At the DFT (r2SCAN) level, Ca2CuTaO6 [P21/m] shows a shortest Cu–O bond length of 1.85 angstrom, a shortest Ta–O bond length of 1.95 angstrom and a shortest Ca–O bond length of 2.31 angstrom. According to DFT (r2SCAN), HfZr2Rh [P4/mmm] has a shortest Zr–Rh bond length of 2.84 angstrom and a shortest Hf–Zr bond length of 3.11 angstrom. According to DFT (r2SCAN), ScNi3Si2 [C2/m] has a shortest Ni–Si bond length of 2.19 angstrom, a shortest Sc–Ni bond length of 2.79 angstrom and a shortest Sc–Si bond length of 2.80 angstrom. According to DFT (r2SCAN), Ni3AuN [Pmmm] has a shortest Ni–N bond length of 1.84 angstrom and a shortest Ni–Au bond length of 2.70 angstrom. At the DFT (r2SCAN) level, Mg3Au2Sn [P4/mmm] shows a shortest Mg–Au bond length of 2.82 angstrom and a shortest Mg–Sn bond length of 3.22 angstrom. At the r2SCAN+U level, BiMnWO6 [Cc] shows a shortest W–O bond length of 1.82 angstrom, a shortest Mn–O bond length of 1.91 angstrom and a shortest Bi–O bond length of 2.23 angstrom. At the DFT (r2SCAN) level, Remeika phase La3Ir4Sn13 shows a shortest Ir–Sn bond length of 2.69 angstrom, a distance between nearest tin atoms of 2.99 angstrom and a shortest La–Sn bond length of 3.45 angstrom. According to DFT (r2SCAN), Ti5NbRu6 [Immm] has a shortest Ti–Ru bond length of 2.64 angstrom and a shortest Nb–Ru bond length of 2.68 angstrom. At the DFT (r2SCAN) level, NaCaHoH6 [P-6] shows a shortest Ho–H bond length of 2.21 angstrom, a shortest Na–H bond length of 2.23 angstrom and a shortest Ca–H bond length of 2.29 angstrom. At the DFT (r2SCAN) level, Ca10(AsO4)6Se [P-3] shows a shortest As–O bond length of 1.68 angstrom, a shortest Ca–O bond length of 2.33 angstrom and a shortest Ca–Se bond length of 3.07 angstrom. According to DFT (r2SCAN), Li4MnSi2S7 [Cc] has a shortest Si–S bond length of 2.09 angstrom, a shortest Li–S bond length of 2.38 angstrom and a shortest Mn–S bond length of 2.39 angstrom. According to DFT (r2SCAN), Zn2InAs2 [P-3m1] has a shortest Zn–As bond length of 2.54 angstrom and a shortest In–As bond length of 2.97 angstrom.